{"formula": "Zr3Cr2Ga6", "sg": "Pmmn", "xc": "r2SCAN", "EFG tensor eigenvalue V_zz for Cr [×10²¹ V/m²]": 3.14, "asymmetry parameter η of the Cr EFG tensor": 0.24, "unsigned quadrupole coupling constant (QCC) of Cr [MHz]": 11.4, "highest ν_NQR(Cr) [MHz]": 5.74}
{"formula": "monoclinic K₂SbCl₅", "sg": "P2₁/c", "xc": "r2SCAN+rVV10", "EFG tensor eigenvalue V_zz for Sb [×10²¹ V/m²]": -14.9, "asymmetry parameter η of the Sb EFG tensor": 0.12, "unsigned quadrupole coupling constant (QCC) of Sb [MHz]": 196, "highest ν_NQR(Sb) [MHz]": 58.5}
{"formula": "CmCuZnP2", "sg": "P3m1", "xc": "r2SCAN", "EFG tensor eigenvalue V_zz for Cu [×10²¹ V/m²]": 2.16, "asymmetry parameter η of the Cu EFG tensor": 0.00, "unsigned quadrupole coupling constant (QCC) of Cu [MHz]": 11.5, "highest ν_NQR(Cu) [MHz]": 5.74, "EFG tensor eigenvalue V_zz for Zn [×10²¹ V/m²]": -0.54, "asymmetry parameter η of the Zn EFG tensor": 0.00}
{"formula": "tetragonal KMgSb", "sg": "P4/nmm", "xc": "r2SCAN+rVV10", "EFG tensor eigenvalue V_zz for K [×10²¹ V/m²]": 0.33, "asymmetry parameter η of the K EFG tensor": 0.00, "unsigned quadrupole coupling constant (QCC) of K [MHz]": 0.480, "highest ν_NQR(K) [MHz]": 0.240, "EFG tensor eigenvalue V_zz for Mg [×10²¹ V/m²]": 0.23, "asymmetry parameter η of the Mg EFG tensor": 0.00}
{"formula": "orthorhombic C₂HN₃PbS", "sg": "Pbca", "xc": "r2SCAN+rVV10", "EFG tensor eigenvalue V_zz for S [×10²¹ V/m²]": 19.4, "asymmetry parameter η of the S EFG tensor": 0.41, "unsigned quadrupole coupling constant (QCC) of S [MHz]": 32.6, "highest ν_NQR(S) [MHz]": 16.8}
{"formula": "CoMn3O8", "sg": "P63mc", "xc": "r2SCAN+U", "EFG tensor eigenvalue V_zz for Co [×10²¹ V/m²]": 14.1, "asymmetry parameter η of the Co EFG tensor": 0.00, "unsigned quadrupole coupling constant (QCC) of Co [MHz]": 144, "highest ν_NQR(Co) [MHz]": 30.8, "EFG tensor eigenvalue V_zz for Mn [×10²¹ V/m²]": -1.58, "asymmetry parameter η of the Mn EFG tensor": 0.99}
{"formula": "V12RuGe3", "sg": "Pmmm", "xc": "r2SCAN", "EFG tensor eigenvalue V_zz for Ru [×10²¹ V/m²]": 2.03, "asymmetry parameter η of the Ru EFG tensor": 0.78, "unsigned quadrupole coupling constant (QCC) of Ru [MHz]": 22.6, "highest ν_NQR(Ru) [MHz]": 6.19}
{"formula": "monoclinic Sc₆BiSb₃As₂", "sg": "C2/m", "xc": "r2SCAN", "EFG tensor eigenvalue V_zz for Bi [×10²¹ V/m²]": 5.79, "asymmetry parameter η of the Bi EFG tensor": 0.51, "unsigned quadrupole coupling constant (QCC) of Bi [MHz]": 59.0, "highest ν_NQR(Bi) [MHz]": 9.63, "EFG tensor eigenvalue V_zz for As [×10²¹ V/m²]": -1.16, "asymmetry parameter η of the As EFG tensor": 0.35}
{"formula": "orthorhombic TlPd₂F₅", "sg": "Imma", "xc": "r2SCAN", "EFG tensor eigenvalue V_zz for Tl [×10²¹ V/m²]": 4.63, "asymmetry parameter η of the Tl EFG tensor": 0.95}
{"formula": "tetragonal AcCu₂GeSi", "sg": "I4mm", "xc": "r2SCAN", "EFG tensor eigenvalue V_zz for Ac [×10²¹ V/m²]": 4.94, "asymmetry parameter η of the Ac EFG tensor": 0.00, "EFG tensor eigenvalue V_zz for Cu [×10²¹ V/m²]": -1.10, "asymmetry parameter η of the Cu EFG tensor": 0.24, "unsigned quadrupole coupling constant (QCC) of Cu [MHz]": 5.85, "highest ν_NQR(Cu) [MHz]": 2.95}
{"formula": "monoclinic AgW₂O₂F₉", "sg": "P2/c", "xc": "r2SCAN+rVV10", "EFG tensor eigenvalue V_zz for Ag [×10²¹ V/m²]": -0.97, "asymmetry parameter η of the Ag EFG tensor": 0.03, "EFG tensor eigenvalue V_zz for W [×10²¹ V/m²]": -2.68, "asymmetry parameter η of the W EFG tensor": 0.67, "EFG tensor eigenvalue V_zz for O [×10²¹ V/m²]": -5.16, "asymmetry parameter η of the O EFG tensor": 0.04}
{"formula": "rhombohedral LaRhP₂", "sg": "R3̄m", "xc": "r2SCAN", "EFG tensor eigenvalue V_zz for P [×10²¹ V/m²]": 0.28, "asymmetry parameter η of the P EFG tensor": 0.00}
{"formula": "rhombohedral TbNi₁₂B₆", "sg": "R3̄m", "xc": "r2SCAN", "EFG tensor eigenvalue V_zz for B [×10²¹ V/m²]": 0.60, "asymmetry parameter η of the B EFG tensor": 0.47, "unsigned quadrupole coupling constant (QCC) of B [MHz]": 0.584, "highest ν_NQR(B) [MHz]": 0.303}
{"formula": "Sc4Ni2RhIn", "sg": "R-3m", "xc": "r2SCAN", "EFG tensor eigenvalue V_zz for Ni [×10²¹ V/m²]": -0.10, "asymmetry parameter η of the Ni EFG tensor": 0.00, "unsigned quadrupole coupling constant (QCC) of Ni [MHz]": 0.405, "highest ν_NQR(Ni) [MHz]": 0.202, "EFG tensor eigenvalue V_zz for Rh [×10²¹ V/m²]": 3.94, "asymmetry parameter η of the Rh EFG tensor": 0.00}
{"formula": "monoclinic Fe₂SbI₈", "sg": "Cm", "xc": "r2SCAN+U+rVV10", "EFG tensor eigenvalue V_zz for Sb [×10²¹ V/m²]": 2.33, "asymmetry parameter η of the Sb EFG tensor": 0.82, "unsigned quadrupole coupling constant (QCC) of Sb [MHz]": 30.5, "highest ν_NQR(Sb) [MHz]": 8.32}
{"formula": "tetragonal Pd₅InTe", "sg": "P4/mmm", "xc": "r2SCAN", "EFG tensor eigenvalue V_zz for In [×10²¹ V/m²]": -1.26, "asymmetry parameter η of the In EFG tensor": 0.00, "unsigned quadrupole coupling constant (QCC) of In [MHz]": 23.5, "highest ν_NQR(In) [MHz]": 3.91, "EFG tensor eigenvalue V_zz for Te [×10²¹ V/m²]": 4.89, "asymmetry parameter η of the Te EFG tensor": 0.00}
{"formula": "cubic Mg₆VH₁₆", "sg": "Fm3̄m", "xc": "r2SCAN", "EFG tensor eigenvalue V_zz for Mg [×10²¹ V/m²]": 1.30, "asymmetry parameter η of the Mg EFG tensor": 0.22, "unsigned quadrupole coupling constant (QCC) of Mg [MHz]": 6.24, "highest ν_NQR(Mg) [MHz]": 1.85, "EFG tensor eigenvalue V_zz for V [×10²¹ V/m²]": 0.07, "asymmetry parameter η of the V EFG tensor": 0.00}
{"formula": "triclinic Ce₃(BO₃)S₃", "sg": "P1̄", "xc": "r2SCAN", "EFG tensor eigenvalue V_zz for B [×10²¹ V/m²]": 2.67, "asymmetry parameter η of the B EFG tensor": 0.01, "unsigned quadrupole coupling constant (QCC) of B [MHz]": 2.62, "highest ν_NQR(B) [MHz]": 1.31}
{"formula": "orthorhombic Ti₅Ta₂Pd", "sg": "Fmm2", "xc": "r2SCAN", "EFG tensor eigenvalue V_zz for Ta [×10²¹ V/m²]": 22.2, "asymmetry parameter η of the Ta EFG tensor": 0.35, "unsigned quadrupole coupling constant (QCC) of Ta [MHz]": 1700, "highest ν_NQR(Ta) [MHz]": 360, "EFG tensor eigenvalue V_zz for Pd [×10²¹ V/m²]": -1.18, "asymmetry parameter η of the Pd EFG tensor": 0.99}
{"formula": "monoclinic Ba₂Fe₂Si₂C", "sg": "C2/m", "xc": "r2SCAN", "EFG tensor eigenvalue V_zz for Si [×10²¹ V/m²]": 2.65, "asymmetry parameter η of the Si EFG tensor": 0.75, "EFG tensor eigenvalue V_zz for C [×10²¹ V/m²]": -3.19, "asymmetry parameter η of the C EFG tensor": 0.24}
{"formula": "orthorhombic Sc₂MoC₃", "sg": "Pbam", "xc": "r2SCAN", "EFG tensor eigenvalue V_zz for Mo [×10²¹ V/m²]": 11.8, "asymmetry parameter η of the Mo EFG tensor": 0.39, "unsigned quadrupole coupling constant (QCC) of Mo [MHz]": 6.29, "highest ν_NQR(Mo) [MHz]": 1.83}
{"formula": "CdBeTe2", "sg": "I-42d", "xc": "r2SCAN+rVV10", "EFG tensor eigenvalue V_zz for Cd [×10²¹ V/m²]": 3.64, "asymmetry parameter η of the Cd EFG tensor": 0.00, "EFG tensor eigenvalue V_zz for Be [×10²¹ V/m²]": -0.029, "asymmetry parameter η of the Be EFG tensor": 0.00, "unsigned quadrupole coupling constant (QCC) of Be [MHz]": 0.038, "highest ν_NQR(Be) [MHz]": 0.019}
{"formula": "Cs3K2CuP2", "sg": "R-3m", "xc": "r2SCAN+rVV10", "EFG tensor eigenvalue V_zz for K [×10²¹ V/m²]": 0.31, "asymmetry parameter η of the K EFG tensor": 0.00, "unsigned quadrupole coupling constant (QCC) of K [MHz]": 0.445, "highest ν_NQR(K) [MHz]": 0.222, "EFG tensor eigenvalue V_zz for Cu [×10²¹ V/m²]": -11.5, "asymmetry parameter η of the Cu EFG tensor": 0.00}
{"formula": "trigonal Yb₃P₂S₈", "sg": "P3̄m1", "xc": "r2SCAN+rVV10", "EFG tensor eigenvalue V_zz for P [×10²¹ V/m²]": 1.23, "asymmetry parameter η of the P EFG tensor": 0.00}
{"formula": "tetragonal Li₆Eu₂P₅", "sg": "I4/mmm", "xc": "r2SCAN", "EFG tensor eigenvalue V_zz for Eu [×10²¹ V/m²]": 6.72, "asymmetry parameter η of the Eu EFG tensor": 0.00, "unsigned quadrupole coupling constant (QCC) of Eu [MHz]": 147, "highest ν_NQR(Eu) [MHz]": 44.0}
{"formula": "monoclinic CdTcO₄Br", "sg": "C2/m", "xc": "r2SCAN", "EFG tensor eigenvalue V_zz for Cd [×10²¹ V/m²]": 5.43, "asymmetry parameter η of the Cd EFG tensor": 0.25, "EFG tensor eigenvalue V_zz for Tc [×10²¹ V/m²]": 0.68, "asymmetry parameter η of the Tc EFG tensor": 0.42, "unsigned quadrupole coupling constant (QCC) of Tc [MHz]": 2.11, "highest ν_NQR(Tc) [MHz]": 0.346}
{"formula": "tetragonal MgNi₂Ge₂", "sg": "I4/mmm", "xc": "r2SCAN", "EFG tensor eigenvalue V_zz for Mg [×10²¹ V/m²]": -0.21, "asymmetry parameter η of the Mg EFG tensor": 0.00, "unsigned quadrupole coupling constant (QCC) of Mg [MHz]": 0.990, "highest ν_NQR(Mg) [MHz]": 0.297, "EFG tensor eigenvalue V_zz for Ni [×10²¹ V/m²]": 0.43, "asymmetry parameter η of the Ni EFG tensor": 0.00}
{"formula": "GeAs2Se4", "sg": "R-3m", "xc": "r2SCAN+rVV10", "EFG tensor eigenvalue V_zz for Ge [×10²¹ V/m²]": 0.25, "asymmetry parameter η of the Ge EFG tensor": 0.00, "unsigned quadrupole coupling constant (QCC) of Ge [MHz]": 1.18, "highest ν_NQR(Ge) [MHz]": 0.196, "EFG tensor eigenvalue V_zz for As [×10²¹ V/m²]": -0.90, "asymmetry parameter η of the As EFG tensor": 0.00}
{"formula": "orthorhombic Au₄InGeSb₂", "sg": "Fmmm", "xc": "r2SCAN", "EFG tensor eigenvalue V_zz for In [×10²¹ V/m²]": 7.55, "asymmetry parameter η of the In EFG tensor": 0.03, "unsigned quadrupole coupling constant (QCC) of In [MHz]": 141, "highest ν_NQR(In) [MHz]": 23.5, "EFG tensor eigenvalue V_zz for Ge [×10²¹ V/m²]": 0.76, "asymmetry parameter η of the Ge EFG tensor": 0.11}
{"formula": "orthorhombic Y₃RhSn₂", "sg": "Pnma", "xc": "r2SCAN", "EFG tensor eigenvalue V_zz for Rh [×10²¹ V/m²]": 16.1, "asymmetry parameter η of the Rh EFG tensor": 0.06}
{"formula": "CsMgZnCl5", "sg": "C2/c", "xc": "r2SCAN+rVV10", "EFG tensor eigenvalue V_zz for Cs [×10²¹ V/m²]": 6.92, "asymmetry parameter η of the Cs EFG tensor": 0.16, "unsigned quadrupole coupling constant (QCC) of Cs [MHz]": 0.574, "highest ν_NQR(Cs) [MHz]": 0.123, "EFG tensor eigenvalue V_zz for Mg [×10²¹ V/m²]": -1.80, "asymmetry parameter η of the Mg EFG tensor": 0.96}
{"formula": "monoclinic BaCaTiO₄", "sg": "P2₁/m", "xc": "r2SCAN", "EFG tensor eigenvalue V_zz for Ba [×10²¹ V/m²]": -16.6, "asymmetry parameter η of the Ba EFG tensor": 0.39, "unsigned quadrupole coupling constant (QCC) of Ba [MHz]": 95.0, "highest ν_NQR(Ba) [MHz]": 48.7, "EFG tensor eigenvalue V_zz for Ca [×10²¹ V/m²]": -2.09, "asymmetry parameter η of the Ca EFG tensor": 0.31}